- CaLaCo4P4 (P4/mmm): HSE06 density of states within about 0.2 eV of the Fermi level 0.366 states/eV per atom, spin polarisation near the Fermi level 3.53 %, largest spin moment on one atom 0.962 μB
- Li1 Nb1 Os1 Si1 (F4̄3m, no. 216): LDA lowest optical phonon at the zone centre (negative if imaginary) 219.6 cm⁻¹
- Pc Ag2ZnSiS4(010) on P63/mmc Na3As(10-11): r2SCAN+rVV10 work of separation 0.78 J/m², shortest distance across 2.38 Å, interface dipole 2.34 eV
- Ge3 Ti1 (Cmcm, no. 63): rVV10 density of states within about 0.2 eV of the Fermi level 0.440 states/eV per atom
- At2 C1 Lu2 (P3̄m1, no. 164), sheet, layer count 2: r2SCAN+D3(BJ) cleavage energy 0.33 J/m²
- Nb2Fe (I4/mmm): HSE06 (remark: doubtful: it includes the strain energy of another functional's geometry) formation energy 0.09 eV per atom
- half-Heusler HoPtSb, absolute temperature 600 K: r2SCAN frequency below which heat is carried (50%) 52 cm-1, frequency below which heat is carried (90%) 130 cm-1
- double perovskite Nd₂MgTiO₆: r2SCAN mean electron effective mass 3.40 electron masses
- Al1 Ba1 Bi1 S4 (P2₁/m, no. 11): r2SCAN + SOC undoped Seebeck coefficient (900 K) 450 μV/K
- Y6FeIn2 (P-62m): r2SCAN nearest neighbours (Y–Fe) 2.85 Å, nearest neighbours (Y–In) 3.28 Å
- Al3 Mg4 (P6/mmm, no. 191): r2SCAN unscreened plasma energy of free electrons 8.04 eV, least unscreened plasma energy over polarisations 7.31 eV, lowest plasmon 12.93 eV, plasmonic quality −ε1/ε2 at 633 nm 2.3, sunlight absorbed by an opaque piece 12 %, daylight through a 10 nm film 19 %
- Fe3Cu4 (R3), +3% biaxial strain in the (10-10) plane: HSE12 (remark: doubtful: the cells may be in different spin or electronic states, so their differences needn't come from the stated change) density of states within about 0.2 eV of the Fermi level 0.257 states/eV per atom, spin polarisation near the Fermi level -18.91 %, largest spin moment on one atom 3.296 μB
- Mn1 O8 Sb2 Ti1 (Cmmm, no. 65): r2SCAN+U hole mass (along a) 6.2 m_e, hole mass (along c) 7.0 m_e, hole mass (along b) 49 m_e
- B2 Ba1 Ir1 Rh1 (I4̄m2, no. 119): r2SCAN unscreened plasma energy of free electrons 2.77 eV, least unscreened plasma energy over polarisations 2.27 eV, lowest plasmon 12.12 eV, sunlight absorbed by an opaque piece 59 %, daylight through a 10 nm film 40 %, width of hyperbolic range 0.00 eV
- Se1 Ti1 (P6̄m2, no. 187): r2SCAN+D4 share of sunlight that a flat surface absorbs 51 %, plasmonic quality −ε1/ε2 at 633 nm 0.00, reflectance at 633 nm 47 %, contrast of the reflectance between polarisations at 633 nm 5 points
- C5 Hf2 Mo1 Ti2 (R3̄m, no. 166), neutral missing carbon atom (VC) (next to 3 Hf and 3 Mo), supercell size: 40 atoms, reference: pure elements: PET-OMat-S (machine-learned potential) formation energy 0.29 eV
- Ca7 Mn1 O32 Ta1 W7 (P1, no. 1): r2SCAN+U+rVV10 (remark: the magnetic order is undecided) largest atomic moment 3.39 μB, magnetisation 0.08 T, lead of parallel spins over the best other order 0.0 meV per magnetic atom
- Ga1 Hf1 V1 (P4/nmm, no. 129): r2SCAN elastic constant (C11) 157 GPa, elastic constant (C12) 141 GPa, elastic constant (C13) 84.1 GPa, elastic constant (C33) 258 GPa, elastic constant (C44) 92.9 GPa, elastic constant (C66) 143 GPa
- Co3 Fe3 Ga2 (Pmmm, no. 47): r2SCAN gain of a spin spiral over the lowest collinear order 0.0 meV per magnetic atom, share of a twist's cost that competing couplings take away 20 %, angle from collinear of the spiral's nearest spins that turn 0.00 °, twist of the spin spiral 0 ° per nm
- LaInGa (Imma): r2SCAN plasma frequency 3.62 eV, rms Fermi velocity 5.40 ×10⁵ m/s, resistivity times mean free path 21.3 ×10⁻¹⁶ Ω m², lowest plasma frequency 2.97 eV, highest plasma frequency 4.04 eV, resistivity times mean free path along best axis 17.0 ×10⁻¹⁶ Ω m²
- Hf3Ir4Si4 (Immm): PBEsol density of states within about 0.4 eV of the Fermi level 0.432 states/eV per atom
- Cd3 Pb1 S1 Se3 (Pmm2, no. 25), antimony substituting for lead (SbPb), on 1 of 4 sublattice sites: r2SCAN substitution energy 1.33 eV
- La2 S4 Sr1 Y1 (P2/m, no. 10): r2SCAN interband ε2 (3 eV) 0.96, interband ε2 (5 eV) 4.2
- Ag2 Ce1 K2 Se4 (C2/m, no. 12): r2SCAN+rVV10 volume 26.5 Å³ per atom
- C2 Sc3 (P3̄m1, no. 164): r2SCAN density of states within about 0.2 eV of the Fermi level 0.330 states/eV per atom, shear modulus (Hill average) 37.69 GPa, Young's modulus (Hill average) 96.53 GPa, elastic constant C11 219.8 GPa, elastic constant C12 61.71 GPa, elastic constant C13 20.03 GPa
- F8 K4 Nb3 O8 Ta1 (P2/c, no. 13), (001) surface plane: r2SCAN surface ionization energy 4.89 eV
- Bi2FeO6 (P321): r2SCAN+U volume 12.9 Å³ per atom
- Ti2Ru3As2 (R3m): HSE06 + SOC undoped Seebeck coefficient (600 K) 74 μV/K, undoped Seebeck coefficient (900 K) 132 μV/K
- stannite Cu₂HgSiTe₄ (I4̄2m, no. 121): HSE06 calculated band gap 0.86 eV
- Sn2PtS5Se (Cm), sheet, 1 layer: PET-MAD-S 1.6+D3(BJ) (machine-learned potential) formation energy -0.49 eV per atom
- Al1 Zn1 Zr1 (P6₃/mmc, no. 194): r2SCAN electrons per atom (filled shells, Zr 4d) 3.4, band centre from the Fermi level (filled shells, Zr 4d) -1.93 eV, electrons per atom (filled shells, Zn 3d) 9.9, band centre from the Fermi level (filled shells, Zn 3d) -7.52 eV, electrons per atom (filled shells, Al 3p) 2.8, band centre from the Fermi level (filled shells, Al 3p) -2.71 eV
- Co2 Ni1 W1 (P4/mmm, no. 123): r2SCAN field gradient Vzz (Ni) -0.38 ×10²¹ V/m², field gradient's asymmetry (Ni) 0.00, quadrupole coupling size (Ni) 1.48 MHz, highest NQR line (Ni) 0.740 MHz